Computed values

Calculations on rhombohedral Bi4Se3(0001) on top of orthorhombic Ca2SnO4(010) with r2SCAN+rVV10 yield a minimum atom–atom distance between film and substrate of 2.36 Å and an interface dipole potential of 1.28 eV.